Task: estimate the r2SCAN result for the neutral Ba vacancy (8-fold site) in Ba3GeO5 in I4/mcm (supercell of 36 atoms) (remark: doubtful).
Answer: total magnetic moment per cell 2 Bohr magnetons